Calculated properties

r2SCAN run on Ba2H3PO4(HPO3)2 (P1) finished: conventional cell volume = 267.4 Å³, number of formula units Z = 1, volume per atom = 13.37 Å³
r2SCAN+rVV10 run on C9H14ClNO6 (C2/c, no. 15) finished: conventional cell volume = 1105 Å³, number of formula units Z = 4
PBEsol run on KBr3 (P-1, no. 2) finished: conventional cell volume (8 atoms) = 297.1 Å³, volume per atom = 37.14 Å³
r2SCAN run on La3ZnSi3 (Cmcm, no. 63) finished: conventional cell volume (28 atoms) = 676.5 Å³
PBEsol run on Ti5Te (C2/m, no. 12) finished: conventional cell volume (12 atoms) = 205.9 Å³
r2SCANh run on K3LaIrO6 (R-3c, no. 167) finished: conventional cell volume (hexagonal axes, Z = 6) = 1115 Å³
PBE run on InGa2Al5N8 (P-42m) finished: conventional cell volume (16 atoms) = 184.2 Å³
rVV10 run on HfTiSnPtSe8 (P2/m, no. 10) finished: conventional cell volume (12 atoms) = 294.4 Å³
r2SCAN run on TaP2 (C2/m) finished: conventional cell volume = 191.3 Å³, number of formula units Z = 4
r2SCAN run on NbMoCr4 (F-43m, no. 216) finished: conventional cell volume (24 atoms) = 320.4 Å³
PBE run on Ta2MoLi (Fm-3m) finished: conventional cell volume (Z = 4) = 262.7 Å³
HSE06 run on HfZr3Ga4Sb4 (I4mm, no. 107) finished: conventional cell volume = 517.4 Å³, number of formula units Z = 2
SevenNet-l3i5 (machine-learned potential) run on La4Y4BiSb3 (I4mm, no. 107) finished: conventional cell volume (24 atoms) = 752.3 Å³
r2SCAN run on cubic SrRuO3 (Pm-3m) (remark: doubtful) finished: conventional cell volume = 61.42 Å³, number of formula units Z = 1
r2SCAN run on La2MnRh3Sn4 (P-4m2, no. 115) finished: conventional cell volume = 223.0 Å³, number of atoms in the cell = 10
PBEsol run on Pt4CuAl3 (P3m1, no. 156) finished: conventional cell volume = 115.7 Å³, number of atoms in the cell = 8
MACE-MPA-0 (machine-learned potential) run on SrPbBa2Ti4O12 (I4/mmm, no. 139) finished: conventional cell volume (40 atoms) = 510.9 Å³
SG4 run on NiHgC6N6 (Fm-3m, no. 225) finished: conventional cell volume = 1243 Å³, number of formula units Z = 4
PET-OMAD-S (machine-learned potential) run on TiNbC2 (I41/amd, no. 141) finished: conventional cell volume = 167.6 Å³, number of atoms in the cell = 16
revPBE0 run on Ag2CuAsS4 (I-4, no. 82) finished: conventional cell volume = 348.8 Å³, number of formula units Z = 2
SevenNet-0+D3(BJ) (machine-learned potential) run on WMoSe4 (P-6m2) finished: conventional cell volume (6 atoms) = 120.7 Å³
PET-MAD-S 1.6 (machine-learned potential) run on Sn3ZnS4 (R-3m) finished: conventional cell volume (hexagonal axes, Z = 3) = 534.5 Å³, volume per atom = 22.27 Å³
r2SCAN run on La4Ga3Ge (Pmm2) finished: conventional cell volume = 222.8 Å³, number of formula units Z = 1
PBEsol run on MnNiS2 (R-3m, no. 166) (remark: doubtful) finished: conventional cell volume (hexagonal axes) = 168.3 Å³, number of formula units Z = 3
r2SCAN+U run on K3NaPu2O9 (P-3m1, no. 164) finished: conventional cell volume (Z = 1) = 228.9 Å³
r2SCAN run on VZrC2 (P-6m2) finished: conventional cell volume (Z = 1) = 52.02 Å³
EAM (force field) run on fcc Mo finished: conventional cell volume = 69.90 Å³, number of atoms in the cell = 4
r2SCAN run on Ho4OsZn3 (Im-3m, no. 229) finished: conventional cell volume (Z = 2) = 334.6 Å³
r2SCAN+U run on K4Sr4BiV3O16 (P1, no. 1) finished: conventional cell volume (Z = 1) = 448.6 Å³
PBEsol run on Rh21B6Sn2 (Fm-3m, no. 225) finished: conventional cell volume = 1453 Å³, number of formula units Z = 4
PET-OMat-S (machine-learned potential) run on hexagonal CsMgCl3 (P63/mmc) finished: conventional cell volume = 301.5 Å³, number of atoms in the cell = 10, volume per atom = 30.15 Å³
PBE run on GeSnO3 (Pm-3m) finished: conventional cell volume = 67.73 Å³, number of atoms in the cell = 5